crystal	theory	peak directionally averaged thermoelectric power factor for holes, predicted by a model fit to full matrix elements [μW/(cm K²)]
PbCl2-type BaBrCl	a model fitted to full electron-phonon transport (PBEsol, on bands fitted to HSE06's, with spin-orbit coupling)	0.9